Crystal, Symmetry, Case, Functional, Remark, Result
CuVO₄, Imma, valence-band holes, r2SCAN with spin–orbit coupling, "The undoped crystal's own electrons and holes change the coefficient by 10 μV/K or more up to 10¹⁹ per cm³ at 600 K and up to 10²⁰ at 900 K, and the second set's often at heavier doping and lower temperature too. Those values hang on the gap, and on giving electrons and holes the same relaxation time. r2SCAN usually makes a gap too narrow. HSE06 gives these bands a gap of 1.88 eV", thermopower at 300 K for a doping level of 1e+18 cm⁻³ 647 uV/K; thermopower at 300 K for a doping level of 1e+19 cm⁻³ 452 uV/K; thermopower at 300 K for a doping level of 1e+20 cm⁻³ 259 uV/K; thermopower at 300 K for a doping level of 1e+21 cm⁻³ 97 uV/K
BaNiO3-type BaTiSe₃, -, conduction-band electrons, HSE06 with spin–orbit coupling, -, thermopower at 300 K for a doping level of 1e+18 cm⁻³ -60 uV/K; thermopower at 300 K for a doping level of 1e+19 cm⁻³ -81 uV/K; thermopower at 300 K for a doping level of 1e+20 cm⁻³ -141 uV/K; thermopower at 300 K for a doping level of 1e+21 cm⁻³ -25 uV/K
Ca4SnS5, I4, holes, HSE06 with spin–orbit coupling, -, thermopower at 300 K for a doping level of 1e+18 cm⁻³ 605 uV/K; thermopower at 300 K for a doping level of 1e+19 cm⁻³ 407 uV/K; thermopower at 300 K for a doping level of 1e+20 cm⁻³ 208 uV/K; thermopower at 300 K for a doping level of 1e+21 cm⁻³ 22 uV/K
Li3TaO4, P2/c, holes, r2SCAN with spin–orbit coupling, -, thermopower at 300 K for a doping level of 1e+18 cm⁻³ 721 uV/K; thermopower at 300 K for a doping level of 1e+19 cm⁻³ 523 uV/K; thermopower at 300 K for a doping level of 1e+20 cm⁻³ 325 uV/K; thermopower at 300 K for a doping level of 1e+21 cm⁻³ 139 uV/K
Y₃CuGeSe₇, P6₃, valence-band holes, r2SCAN with spin–orbit coupling, -, thermopower at 300 K for a doping level of 1e+18 cm⁻³ 486 uV/K; thermopower at 300 K for a doping level of 1e+19 cm⁻³ 290 uV/K; thermopower at 300 K for a doping level of 1e+20 cm⁻³ 122 uV/K; thermopower at 300 K for a doping level of 1e+21 cm⁻³ 41 uV/K
BaY2Si2O7F2, P-1, holes, HSE06 with spin–orbit coupling, "The holes are so heavy that they may hop rather than move in bands, which the calculation assumes", thermopower at 300 K for a doping level of 1e+18 cm⁻³ 699 uV/K; thermopower at 300 K for a doping level of 1e+19 cm⁻³ 500 uV/K; thermopower at 300 K for a doping level of 1e+20 cm⁻³ 302 uV/K; thermopower at 300 K for a doping level of 1e+21 cm⁻³ 104 uV/K
Ba₂MgSeO₆, Fm3̄m, conduction-band electrons, HSE06 with spin–orbit coupling, -, thermopower at 300 K for a doping level of 1e+18 cm⁻³ -356 uV/K; thermopower at 300 K for a doping level of 1e+19 cm⁻³ -171 uV/K; thermopower at 300 K for a doping level of 1e+20 cm⁻³ -49 uV/K
RbScCr₂O₈, C2/m, conduction-band electrons, HSE06 with spin–orbit coupling, -, thermopower at 300 K for a doping level of 1e+18 cm⁻³ -572 uV/K; thermopower at 300 K for a doping level of 1e+19 cm⁻³ -375 uV/K; thermopower at 300 K for a doping level of 1e+20 cm⁻³ -188 uV/K; thermopower at 300 K for a doping level of 1e+21 cm⁻³ -66 uV/K